Compound	Space group	Case	Functional	Result
Ca3CrN3	Cmcm	at 600 K	DFT (r2SCAN)	phonon frequency below which 50% of the heat is carried 75 cm^-1; phonon frequency below which 90% of the heat is carried 217 cm^-1
cubic DyAl<sub>3</sub>	No. 221	-	DFT (r2SCAN)	ε<sub>2</sub> at 3 eV excluding the intraband (Drude) term 21; ε<sub>2</sub> at 5 eV excluding the intraband (Drude) term 8.6
Ga₂MgSeSTe₂	P1, #1	-	DFT (PBEsol)	formation energy from the elements -0.6 eV atom⁻¹
Ca2NpHfN4	P2/m	-	DFT (r2SCAN)	largest sphere-integrated spin magnetisation 2.57 Bohr magnetons